First-principles data

According to DFT-HSE06, aluminum arsenite (space group R-3) has a cell volume (hexagonal axes, Z = 6) of 433.8 Å³. At the DFT-PBEsol level, Cu4Zr3Si2 (space group P-62m) shows a unit cell volume of 136.1 Å³, a number of atoms in the cell of 9 and a volume per atom of 15.12 Å³. At the r²SCAN+D4+SOC level, Zn2Cd2STe3 (space group C2) shows a volume of the unit cell (16 atoms) of 459.6 Å³. At the PET-OMat-S (machine-learned potential) level, Rh4Ti4As3P (space group Pm) shows a cell volume (12 atoms) of 178.5 Å³ and a volume per atom of 14.88 Å³. At the DFT-r2SCAN level, RhY4 (space group Pm) shows a cell volume V of 435.3 Å³, a number of atoms in the cell of 15 and a volume per atom of 29.02 Å³. At the DFT-r2SCAN level, MgAs4 (space group P41212) shows a volume of the unit cell of 468.2 Å³ and a number of atoms in the cell of 20. According to r²SCAN+U, AgVO(AsO4) (space group C2/c) has a unit cell volume of 382.4 Å³, a number of atoms in the cell of 32 and a volume per atom of 11.95 Å³. According to DFT-PBE, PdIr (space group P4/mmm) has a unit cell volume (Z = 1) of 29.55 Å³. At the DFT-r2SCAN level, Zn5Y4Ca (space group P4/mmm) shows a unit-cell volume (Z = 1) of 229.7 Å³ and a volume per atom of 22.97 Å³. According to DFT-PBEsol, Zn3HgSe4 (space group P3m1) has a unit cell volume of 191.0 Å³, a number of formula units Z of 1 and a volume per atom of 23.87 Å³. At the PET-OMat-S (machine-learned potential) level, RuIr (space group P-6m2) shows a unit cell volume (Z = 1) of 28.27 Å³. According to DFT-r2SCAN, Hf3SiO8 (space group P-43m) has a unit cell volume (12 atoms) of 123.5 Å³ and a volume per atom of 10.29 Å³. According to DFT-r2SCAN, cubic antiperovskite SnBa3O has a volume of the conventional unit cell of 163.2 Å³ and a number of formula units Z of 1. According to DFT-PBE, AlZn2Cu3 (space group P4/mmm) has a unit cell volume (Z = 1) of 78.15 Å³. According to PET-OMAD-S (machine-learned potential), Ru4YLaSi4 (space group Cmmm) has a unit cell volume of 335.3 Å³ and a number of atoms in the cell of 20. At the r²SCAN+D3(BJ) level, AuPt (space group P4/mmm) shows a conventional cell volume (2 atoms) of 32.13 Å³ and a volume per atom of 16.06 Å³. According to HSE06+D3, C8H8Cl4 (space group P21/c) has a unit-cell volume (Z = 2) of 503.2 Å³ and a volume per atom of 12.58 Å³. At the BEEF-vdW level, Al2Ga3P3Sb2 (space group Imm2) shows a cell volume V of 486.5 Å³, a number of formula units Z of 2 and a volume per atom of 24.33 Å³. According to DFT-PBEsol, VCoSi2 (space group P21) has a unit cell volume of 94.58 Å³, a number of atoms in the cell of 8 and a volume per atom of 11.82 Å³. According to MACE-MPA-0 (machine-learned potential), RuSc2N2O2 (space group P-6m2) has a unit-cell volume of 83.24 Å³ and a number of formula units Z of 1. According to DFT-r2SCAN, Ti9N11 (space group P4/mmm) has a cell volume (Z = 1) of 198.0 Å³. According to DFT-PBEsol, H4Hg2N2BrCl (space group Pmm2) has a volume of the unit cell (10 atoms) of 155.4 Å³ and a volume per atom of 15.54 Å³. At the DFT-r2SCAN level, Fe6ZnGe (space group P4/mmm) shows a unit cell volume (8 atoms) of 96.12 Å³. At the DFT-PBEsol level, BiSbS4 (space group P-6m2) shows a unit-cell volume (6 atoms) of 134.6 Å³.